Computed values

HSE06 run on DyHS (space group P63/mmc) (remark: 4f levels left out) finished: computed band gap = 2.60 eV
MS-B86bl run on V5Pd (space group Cmmm), -0.75% uniaxial strain along [001] finished: computed band gap = 0.00 eV
LAK run on Sn2CGe (space group R3m) finished: computed band gap = 0.00 eV
HSE06 run on 9R-zinc sulfide finished: computed band gap = 3.44 eV; vs experimental value: ZnS (phase not stated): band gap = 3.54 eV (bulk)
r2SCAN+rVV10 run on V2PtTe3 (space group Cm) finished: computed band gap = 0.00 eV
HSE06+D3 run on Sc2Se3 (scandium(III) selenide), sheet, two layers, parallel, Se over Sc finished: computed band gap = 2.26 eV
HSE06 run on MnCoS2 (space group P-4m2) finished: computed band gap = 1.29 eV
r2SCAN run on Ru3Ca2O8 (space group R-3m) finished: computed band gap = 0.44 eV
HSE06 run on Li4FeVTe2O12 (space group P1) finished: computed band gap = 2.73 eV
r2SCAN+U run on TaMnBa4O8 (space group Cmmm) finished: computed band gap = 1.24 eV
HSE06 run on TlNaO (space group Pmmn) finished: computed band gap = 0.99 eV
HSE06 run on Ra2BiCmO6 (space group C2/m) finished: computed band gap = 1.98 eV
r2SCAN run on Ag2ZrB2O6 (space group C2/m) finished: computed band gap = 1.80 eV
HSE06 run on Ra3SeS2 (space group P-3m1) finished: computed band gap = 3.15 eV
r2SCAN+SOC run on Li2Ge4Sb5As (space group Cm) finished: computed band gap = 0.00 eV
r2SCAN run on Zn2AgBa (space group R3m) finished: computed band gap = 0.00 eV